Calculated properties

compound, symmetry, theory, spin moment of cobalt [μB]
Na7Co2O6, C2/c, DFT (PBEsol), 2.33